Calculated properties

Crystal, Symmetry, Functional, Result
rhombohedral Cd₂Hg₂ZnS₅, R3m, r2SCAN meta-GGA, cell volume (hexagonal axes) 733.1 Å³; number of formula units Z 3; volume per atom 24.44 Å³
trigonal Au₅In₄Bi, P3m1, DFT (PBEsol), cell volume 228.3 Å³; number of atoms in the cell 10; volume per atom 22.83 Å³
cubic LiGaSi, F4̄3m, r2SCAN meta-GGA, cell volume 198.1 Å³; number of atoms in the cell 12
orthorhombic YLuS₃, Cmcm, PET-OMat-S (machine-learned potential), cell volume (Z = 4) 441.3 Å³; volume per atom 22.07 Å³